{"compound": "KCdBr2Cl", "space_group": "P21/m", "method": "r2SCAN+rVV10", "average Bader volume of K [Å³]": 21.2, "average Bader volume of Cd [Å³]": 17.0, "average Bader volume of Br [Å³]": 35.5, "average Bader volume of Cl [Å³]": 35.0}
{"compound": "NbPd2Pt intermetallic", "space_group": "#59", "method": "r²SCAN", "average Bader volume of Nb [Å³]": 12.4, "average Bader volume of Pd [Å³]": 15.6, "average Bader volume of Pt [Å³]": 18.2}
{"compound": "Ti6IrGa3 intermetallic", "space_group": "#11", "method": "r²SCAN", "average Bader volume of Ti [Å³]": 11.8, "average Bader volume of Ir [Å³]": 24.9, "average Bader volume of Ga [Å³]": 20.1}
{"compound": "La6Mg5Zn intermetallic", "space_group": "#65", "method": "r²SCAN", "average Bader volume of La [Å³]": 31.7, "average Bader volume of Mg [Å³]": 29.0, "average Bader volume of Zn [Å³]": 31.7}
{"compound": "rubidium lithium hafnium selenide RbLiHfSe3", "space_group": "#11", "method": "r2SCAN+rVV10", "average Bader volume of Rb [Å³]": 28.0, "average Bader volume of Li [Å³]": 3.4, "average Bader volume of Hf [Å³]": 13.4, "average Bader volume of Se [Å³]": 37.0}
{"compound": "C15H9BrN2O3S", "space_group": "#2", "method": "r2SCAN+rVV10", "average Bader volume of C [Å³]": 9.9, "average Bader volume of H [Å³]": 6.0, "average Bader volume of O [Å³]": 17.6, "average Bader volume of N [Å³]": 11.3, "average Bader volume of S [Å³]": 22.3, "average Bader volume of Br [Å³]": 35.7}
{"compound": "strontium palladium germanide Sr3PdGe3", "space_group": "#12", "method": "r²SCAN", "average Bader volume of Sr [Å³]": 20.6, "average Bader volume of Pd [Å³]": 27.6, "average Bader volume of Ge [Å³]": 32.3}
{"compound": "yttrium gold silicide YAuSi2", "space_group": "#63", "method": "r²SCAN", "average Bader volume of Y [Å³]": 16.0, "average Bader volume of Au [Å³]": 21.7, "average Bader volume of Si [Å³]": 18.7}
{"compound": "Sc6AlAs2Se3", "space_group": "#12", "method": "r²SCAN", "average Bader volume of Sc [Å³]": 11.7, "average Bader volume of Al [Å³]": 30.4, "average Bader volume of As [Å³]": 30.0, "average Bader volume of Se [Å³]": 29.8}
{"compound": "Ag2AuZn2", "space_group": "C2/m", "method": "r²SCAN", "average Bader volume of Ag [Å³]": 16.9, "average Bader volume of Au [Å³]": 20.3, "average Bader volume of Zn [Å³]": 13.0}
{"compound": "SrMgNiZn2 intermetallic", "space_group": "#44", "method": "r²SCAN", "average Bader volume of Sr [Å³]": 19.3, "average Bader volume of Mg [Å³]": 8.1, "average Bader volume of Ni [Å³]": 24.7, "average Bader volume of Zn [Å³]": 24.7}
{"compound": "Ba13Sn8Si6P22", "space_group": "#121", "method": "r2SCAN+rVV10", "average Bader volume of Ba [Å³]": 27.8, "average Bader volume of Sn [Å³]": 29.3, "average Bader volume of Si [Å³]": 8.6, "average Bader volume of P [Å³]": 31.0}
{"compound": "Ba2AgIn3Al4 intermetallic", "space_group": "#115", "method": "r²SCAN", "average Bader volume of Ba [Å³]": 27.8, "average Bader volume of Ag [Å³]": 27.8, "average Bader volume of In [Å³]": 32.0, "average Bader volume of Al [Å³]": 19.6}
{"compound": "Ba12PtAu6 intermetallic", "space_group": "#148", "method": "r²SCAN", "average Bader volume of Ba [Å³]": 37.8, "average Bader volume of Pt [Å³]": 47.9, "average Bader volume of Au [Å³]": 54.1}
{"compound": "Ba2ZnTeS5", "space_group": "#36", "method": "r2SCAN+rVV10", "average Bader volume of Ba [Å³]": 25.8, "average Bader volume of Zn [Å³]": 13.8, "average Bader volume of Te [Å³]": 20.1, "average Bader volume of S [Å³]": 28.9}
{"compound": "yttrium calcium oxyborate (Ca4YO(BO3)3)", "space_group": "#8", "method": "r²SCAN", "average Bader volume of Ca [Å³]": 11.8, "average Bader volume of Y [Å³]": 12.8, "average Bader volume of B [Å³]": 1.6, "average Bader volume of O [Å³]": 15.8}
{"compound": "TiAuGa2 intermetallic", "space_group": "#63", "method": "r²SCAN", "average Bader volume of Ti [Å³]": 11.2, "average Bader volume of Au [Å³]": 21.9, "average Bader volume of Ga [Å³]": 16.1}
{"compound": "LaZn3", "space_group": "Cmcm", "method": "r²SCAN", "average Bader volume of La [Å³]": 22.9, "average Bader volume of Zn [Å³]": 19.1}
{"compound": "ScVRh2Sb2", "space_group": "Pmn21", "method": "r²SCAN", "average Bader volume of Sc [Å³]": 11.1, "average Bader volume of V [Å³]": 11.6, "average Bader volume of Rh [Å³]": 21.5, "average Bader volume of Sb [Å³]": 25.0}
{"compound": "SrFePdP", "space_group": "P4/nmm", "method": "r²SCAN", "average Bader volume of Sr [Å³]": 18.5, "average Bader volume of Fe [Å³]": 11.9, "average Bader volume of Pd [Å³]": 24.3, "average Bader volume of P [Å³]": 24.2}
{"compound": "CrCuAu6 intermetallic", "space_group": "#123", "method": "r²SCAN", "average Bader volume of Cr [Å³]": 11.3, "average Bader volume of Cu [Å³]": 11.6, "average Bader volume of Au [Å³]": 18.3}
{"compound": "Ag3Ga3Sn intermetallic", "space_group": "#194", "method": "r²SCAN", "average Bader volume of Ag [Å³]": 19.3, "average Bader volume of Ga [Å³]": 18.9, "average Bader volume of Sn [Å³]": 23.2}
{"compound": "Mg2RhZn intermetallic", "space_group": "#6", "method": "r²SCAN", "average Bader volume of Mg [Å³]": 5.9, "average Bader volume of Rh [Å³]": 30.4, "average Bader volume of Zn [Å³]": 21.0}
{"compound": "Ca6Ir5Al7 intermetallic", "space_group": "#193", "method": "r²SCAN", "average Bader volume of Ca [Å³]": 13.0, "average Bader volume of Ir [Å³]": 35.0, "average Bader volume of Al [Å³]": 11.7}
{"compound": "ScHfPdAu", "space_group": "F-43m", "method": "r²SCAN", "average Bader volume of Sc [Å³]": 10.7, "average Bader volume of Hf [Å³]": 14.6, "average Bader volume of Pd [Å³]": 23.5, "average Bader volume of Au [Å³]": 26.1}
{"compound": "Ti2NbMo intermetallic", "space_group": "#216", "method": "r²SCAN", "average Bader volume of Ti [Å³]": 12.1, "average Bader volume of Nb [Å³]": 19.2, "average Bader volume of Mo [Å³]": 24.0}
{"compound": "niobium chromium aluminum carbide Nb2Cr4Al3C3", "space_group": "#15", "method": "r²SCAN", "average Bader volume of Nb [Å³]": 14.3, "average Bader volume of Cr [Å³]": 11.3, "average Bader volume of Al [Å³]": 13.5, "average Bader volume of C [Å³]": 10.0}
{"compound": "platinum chromium oxide PtCrO2", "space_group": "#166", "method": "r2SCAN+U", "average Bader volume of Pt [Å³]": 17.4, "average Bader volume of Cr [Å³]": 7.4, "average Bader volume of O [Å³]": 9.9}
{"compound": "Ag8Ga2Sn intermetallic", "space_group": "#44", "method": "r²SCAN", "average Bader volume of Ag [Å³]": 18.2, "average Bader volume of Ga [Å³]": 16.1, "average Bader volume of Sn [Å³]": 21.2}
{"compound": "barium praseodymium palladium oxide BaPr2PdO5", "space_group": "#127", "method": "r²SCAN", "average Bader volume of Ba [Å³]": 23.6, "average Bader volume of Pr [Å³]": 16.2, "average Bader volume of Pd [Å³]": 16.8, "average Bader volume of O [Å³]": 13.1}
{"compound": "TaIrB3", "space_group": "Cmcm", "method": "r²SCAN", "average Bader volume of Ta [Å³]": 11.2, "average Bader volume of Ir [Å³]": 14.4, "average Bader volume of B [Å³]": 7.3}
{"compound": "RbCaZnF6", "space_group": "Imma", "method": "r²SCAN", "average Bader volume of Rb [Å³]": 25.6, "average Bader volume of Ca [Å³]": 11.9, "average Bader volume of Zn [Å³]": 7.4, "average Bader volume of F [Å³]": 15.2}